Calculated properties

1. TiTa<sub>2</sub>Nb<sub>2</sub>Ni<sub>14</sub>Te(001) slab (I4mm, no. 107): RPBE H adsorption energy (RPBE) -0.42 eV, S adsorption energy (RPBE) -2.75 eV, ΔE_H* − ΔE_S* (RPBE) 2.33 eV
2. zirconium palladium gold carbide (Zr<sub>33</sub>Pd<sub>2</sub>Au<sub>10</sub>C<sub>30</sub>) (P3, no. 143), (0001) slab, slab: large: RPBE H adsorption energy (RPBE) 0.08 eV, RPBE E<sub>ad</sub>(OH) 1.17 eV, RPBE-calculated ΔE<sub>ads</sub>(H) − ΔE<sub>ads</sub>(OH) -1.09 eV
3. zirconium iron phosphide (ZrFe<sub>2</sub>P<sub>2</sub>) (I4/mmm, no. 139), (001) slab: RPBE H adsorption energy (RPBE) -0.34 eV, N adsorption energy (RPBE) -0.78 eV, ΔE_H* − ΔE_N* (RPBE) 0.442 eV
4. Ni3ZnB (100) (Pm-3m, cubic), slab: large: RPBE H adsorption energy (RPBE) -0.30 eV, Cl adsorption energy (RPBE) -1.35 eV, ΔE_H* − ΔE_Cl* (RPBE) 1.04 eV
5. intermetallic Pt<sub>3</sub>AuPb<sub>4</sub>(11-20) slab (P-3m1, no. 164), slab: large: RPBE H adsorption energy (RPBE) -0.29 eV, S adsorption energy (RPBE) -0.55 eV, ΔE_H* − ΔE_S* (RPBE) 0.27 eV
6. L12 FePt<sub>3</sub>(111) slab: RPBE H adsorption energy (RPBE) -0.35 eV, S adsorption energy (RPBE) -1.414 eV, ΔE_H* − ΔE_S* (RPBE) 1.06 eV